Simulation summary

According to PBEsol, KTbS2 (R-3m) has a unit cell volume (hexagonal axes) of 302.9 Å³ and a number of formula units Z of 3. At the r2SCAN+rVV10 level, Pt2SnVSe6 (#58) shows a unit cell volume of 1755 Å³ and a number of atoms in the cell of 80. At the r2SCAN level, ZrTiAg (#123) shows a unit cell volume of 115.0 Å³ and a number of formula units Z of 2. At the r2SCAN level, NiRuIr2 (#123) shows a unit cell volume (Z = 1) of 52.72 Å³.